Calculated properties

Formula & Space group & Method & Cell volume per atom [Å³ per atom] \\
\hline
tetragonal Sn₂Ti₅H₈ & P4/mmm, #123 & r²SCAN & 10 \\